1. (NO)(ClF2) (#11): HSE06+D3 unit-cell volume 162.6 Å³, number of formula units Z 2, volume per atom 16.26 Å³